First-principles data

## Al (aluminum), at p = 5 GPa
AM05 results
remark: doubtful: it includes the strain energy of another functional's geometry
enthalpy relative to the bcc phase: -110.3 meV atom⁻¹